Computed values

With HSE06+SOC, we obtain for a Cd<sub>0.4375</sub>Mg<sub>0.5625</sub>S<sub>0.8125</sub>Te<sub>0.1875</sub>/HgCdS (Hg fraction 0.3125) heterostructure on a (001) InP substrate a CBO (Hg<sub>0.3125</sub>Cd<sub>0.6875</sub>S relative to Cd<sub>0.4375</sub>Mg<sub>0.5625</sub>S<sub>0.8125</sub>Te<sub>0.1875</sub>) of -1.000 eV, a VBO (Cd<sub>0.4375</sub>Mg<sub>0.5625</sub>S<sub>0.8125</sub>Te<sub>0.1875</sub> relative to Hg<sub>0.3125</sub>Cd<sub>0.6875</sub>S) of 0.008 eV, a calculated energy gap of Cd<sub>0.4375</sub>Mg<sub>0.5625</sub>S<sub>0.8125</sub>Te<sub>0.1875</sub> of 2.466 eV and a calculated energy gap of Hg<sub>0.3125</sub>Cd<sub>0.6875</sub>S of 1.474 eV.
Calculations on a SiGe (Ge fraction 0.25)/Si<sub>0.75</sub>Ge<sub>0.125</sub>Sn<sub>0.125</sub> heterostructure on a (001) Ge substrate with HSE06+SOC yield a CBO (Si<sub>0.75</sub>Ge<sub>0.125</sub>Sn<sub>0.125</sub> relative to Si<sub>0.75</sub>Ge<sub>0.25</sub>) of 0.190 eV, a VBO (Si<sub>0.75</sub>Ge<sub>0.25</sub> relative to Si<sub>0.75</sub>Ge<sub>0.125</sub>Sn<sub>0.125</sub>) of -0.0426 eV, a calculated energy gap of Si<sub>0.75</sub>Ge<sub>0.25</sub> of 0.537 eV and a calculated energy gap of Si<sub>0.75</sub>Ge<sub>0.125</sub>Sn<sub>0.125</sub> of 0.684 eV.